Calculated properties

formula	symmetry	method	result
TaWPt6	P-6m2	PET-OMat-S (machine-learned potential)	volume of the unit cell (8 atoms) 125.8 Å³; volume per atom 15.73 Å³
orthorhombic Ta3SbO10	Pmm2	PET-OMAD-S (machine-learned potential)	volume of the conventional unit cell (14 atoms) 193.2 Å³; volume per atom 13.80 Å³
Sr3Lu9O15N	Pm	DFT-HSE06	unit-cell volume (28 atoms) 383.9 Å³
monoclinic Ba3Cd2P4	C2/m	r2SCAN+rVV10	unit-cell volume (Z = 2) 493.0 Å³; volume per atom 27.39 Å³
cubic LiCa7	Im-3m	DFT-r2SCAN	cell volume (16 atoms) 658.7 Å³; volume per atom 41.17 Å³
tetragonal V5CoSi2	P-4m2	optB86b-vdW	unit cell volume 98.29 Å³; number of atoms in the cell 8; volume per atom 12.29 Å³
tetragonal LaAg2Sn2	I4/mmm	DFT-r2SCAN	unit cell volume 246.9 Å³; number of formula units Z 2; volume per atom 24.69 Å³
trigonal Hf3Zr2Se10	P-3m1	r2SCAN+rVV10	cell volume 380.8 Å³; number of atoms in the cell 15
tetragonal LaRuSi	P4/nmm	DFT-PBEsol	cell volume 124.5 Å³; number of atoms in the cell 6
hexagonal GdPtP	P-6m2	DFT-r2SCAN	unit cell volume 58.26 Å³; number of formula units Z 1
rhombohedral AcAlF6	R-3m	DFT-HSE06	unit cell volume (hexagonal axes, Z = 3) 295.2 Å³
tetragonal Pt2Cu5Be5	P4/nmm	DFT-r2SCAN	unit-cell volume (24 atoms) 253.0 Å³; volume per atom 10.54 Å³
ScAlN2	P3m1	PET-MAD-S 1.6 (machine-learned potential)	conventional cell volume 117.0 Å³; number of formula units Z 3
trigonal In3Se4S	P3m1	r2SCAN+rVV10	unit cell volume (8 atoms) 206.8 Å³
Cs3RbLi2In2Cl12	R3m	vdW-DF	unit-cell volume (hexagonal axes) 1817 Å³; number of formula units Z 3
monoclinic H4MgO2Cl2	C2/m	rSCAN	unit cell volume (Z = 2) 225.1 Å³